Computed values

DFT (r2SCAN) run on Ti₄Au₃Al₂ (C2/m) finished: first-neighbor distance r(Au–Al) = 2.57 Å, first-neighbor distance r(Ti–Al) = 2.72 Å, first-neighbor distance r(Ti–Au) = 2.75 Å
DFT (r2SCAN) run on Mg₅Au₂Ga₅ (C2/m) finished: Ga–Ga nearest-neighbor distance = 2.50 Å, first-neighbor distance r(Au–Ga) = 2.55 Å, first-neighbor distance r(Mg–Ga) = 2.81 Å, first-neighbor distance r(Mg–Au) = 2.84 Å
DFT (r2SCAN) run on MgNi2RhB (P4/mmm) finished: first-neighbor distance r(Ni–B) = 1.92 Å, first-neighbor distance r(Rh–B) = 2.02 Å, first-neighbor distance r(Mg–Rh) = 2.72 Å
DFT (r2SCAN) run on NaLi₂PaS₄ (P2/m) finished: first-neighbor distance r(Pa–S) = 2.55 Å, first-neighbor distance r(Li–S) = 2.56 Å, first-neighbor distance r(Na–S) = 2.75 Å
DFT (r2SCAN) run on Y2Ni2Zn (C2/c) finished: Ni–Ni nearest-neighbor distance = 2.38 Å, first-neighbor distance r(Ni–Zn) = 2.55 Å, first-neighbor distance r(Y–Ni) = 2.82 Å
r2SCAN+U run on Sr4MnTiO8 (Cmmm) finished: first-neighbor distance r(Mn–O) = 1.89 Å, first-neighbor distance r(Ti–O) = 1.95 Å, first-neighbor distance r(Sr–O) = 2.48 Å
DFT (r2SCAN) run on NiPt₈Al₂ (C2/m) finished: first-neighbor distance r(Pt–Al) = 2.55 Å, first-neighbor distance r(Ni–Pt) = 2.59 Å
r2SCAN+rVV10 run on C₆H₆ONBr (P2₁) finished: first-neighbor distance r(H–O) = 0.99 Å, first-neighbor distance r(C–H) = 1.08 Å, first-neighbor distance r(C–N) = 1.33 Å, C–C nearest-neighbor distance = 1.39 Å, first-neighbor distance r(C–Br) = 1.90 Å
r2SCAN+rVV10 run on SrIr (R-3m) finished: Ir–Ir nearest-neighbor distance = 2.49 Å, first-neighbor distance r(Sr–Ir) = 3.21 Å
DFT (r2SCAN) run on LaNbRu₂ (P4/mmm) finished: first-neighbor distance r(Nb–Ru) = 2.69 Å, first-neighbor distance r(La–Ru) = 3.16 Å
DFT (r2SCAN) run on LaMn₄Ga₈ (I4/mmm) finished: first-neighbor distance r(Mn–Ga) = 2.62 Å, first-neighbor distance r(La–Ga) = 3.11 Å
r2SCAN+U run on NaSr₂PuO₆ (P2₁/c) finished: first-neighbor distance r(Pu–O) = 1.99 Å, first-neighbor distance r(Na–O) = 2.34 Å, first-neighbor distance r(Sr–O) = 2.49 Å
r2SCAN+rVV10 run on Na3NdSc2Te6 (C2/m) finished: first-neighbor distance r(Sc–Te) = 2.95 Å, first-neighbor distance r(Na–Te) = 3.10 Å, first-neighbor distance r(Nd–Te) = 3.14 Å
DFT (r2SCAN) run on Tl₂PuO₄ (C2/m) finished: first-neighbor distance r(Pu–O) = 1.84 Å, first-neighbor distance r(Tl–O) = 2.88 Å
r2SCAN+rVV10 run on KYBeTe₃ (Cmcm) finished: first-neighbor distance r(Be–Te) = 2.47 Å, first-neighbor distance r(Y–Te) = 3.04 Å, first-neighbor distance r(K–Te) = 3.51 Å
r2SCAN+rVV10 run on BaCa₂CdBr₈ (P2/m) finished: first-neighbor distance r(Cd–Br) = 2.76 Å, first-neighbor distance r(Ca–Br) = 2.89 Å, first-neighbor distance r(Ba–Br) = 3.16 Å
r2SCAN+rVV10 run on NiZrSnSe₃ (Cmcm) finished: first-neighbor distance r(Ni–Se) = 2.41 Å, first-neighbor distance r(Zr–Se) = 2.66 Å, first-neighbor distance r(Ni–Sn) = 2.73 Å
DFT (r2SCAN) run on CaCu₃Ge₄O₁₂ (Im-3) finished: first-neighbor distance r(Ge–O) = 1.90 Å, first-neighbor distance r(Cu–O) = 1.96 Å, first-neighbor distance r(Ca–O) = 2.55 Å
DFT (r2SCAN) run on LiScNpS₄ (Imma) finished: first-neighbor distance r(Li–S) = 2.50 Å, first-neighbor distance r(Sc–S) = 2.60 Å, first-neighbor distance r(Np–S) = 2.68 Å
r2SCAN+rVV10 run on RbCoZrSe₃ (P2₁/m) finished: first-neighbor distance r(Co–Se) = 2.41 Å, first-neighbor distance r(Zr–Se) = 2.64 Å, first-neighbor distance r(Rb–Se) = 3.35 Å
DFT (r2SCAN) run on BaGa₅ (P6/mmm) finished: Ga–Ga nearest-neighbor distance = 2.65 Å, first-neighbor distance r(Ba–Ga) = 3.53 Å
DFT (r2SCAN) run on TiFeCoSi (F-43m) finished: first-neighbor distance r(Fe–Si) = 2.47 Å, first-neighbor distance r(Ti–Co) = 2.47 Å
DFT (r2SCAN) run on Pt₂AuGa₄ (C2/m) finished: first-neighbor distance r(Pt–Ga) = 2.53 Å, first-neighbor distance r(Au–Ga) = 2.71 Å
DFT (r2SCAN) run on Ba₂MgAg (Amm2) finished: first-neighbor distance r(Mg–Ag) = 2.88 Å, first-neighbor distance r(Ba–Ag) = 3.62 Å, first-neighbor distance r(Ba–Mg) = 3.63 Å
DFT (r2SCAN) run on ZrMnCuSi₂ (I-4m2) finished: Si–Si nearest-neighbor distance = 2.30 Å, first-neighbor distance r(Cu–Si) = 2.37 Å, first-neighbor distance r(Mn–Si) = 2.37 Å, first-neighbor distance r(Zr–Si) = 2.89 Å
r2SCAN+U run on MnIn₂GaO₆ (P1) finished: first-neighbor distance r(Ga–O) = 1.89 Å, first-neighbor distance r(Mn–O) = 1.91 Å, first-neighbor distance r(In–O) = 2.09 Å
DFT (r2SCAN) run on LaRh3Si7 (R-3c) finished: first-neighbor distance r(Rh–Si) = 2.44 Å, first-neighbor distance r(La–Rh) = 3.12 Å
DFT (r2SCAN) run on Sc4BC4 (P4/mmm) finished: C–C nearest-neighbor distance = 1.42 Å, first-neighbor distance r(B–C) = 1.45 Å, first-neighbor distance r(Sc–C) = 2.07 Å
r2SCAN+rVV10 run on K2NaSmCl6 (P21/c) finished: first-neighbor distance r(Sm–Cl) = 2.69 Å, first-neighbor distance r(Na–Cl) = 2.74 Å, first-neighbor distance r(K–Cl) = 3.10 Å
DFT (r2SCAN) run on Pt₂CuGe (Cmcm) finished: first-neighbor distance r(Pt–Ge) = 2.51 Å, first-neighbor distance r(Pt–Cu) = 2.64 Å
r2SCAN+rVV10 run on C₁₄H₁₈Cl₃NO₂S (P2₁) finished: first-neighbor distance r(C–H) = 1.08 Å, first-neighbor distance r(C–O) = 1.22 Å, first-neighbor distance r(C–N) = 1.35 Å, C–C nearest-neighbor distance = 1.39 Å, first-neighbor distance r(N–S) = 1.64 Å, first-neighbor distance r(C–Cl) = 1.76 Å
DFT (r2SCAN) run on Sr3Ge2 (P4/mbm) finished: Ge–Ge nearest-neighbor distance = 2.56 Å, first-neighbor distance r(Sr–Ge) = 3.32 Å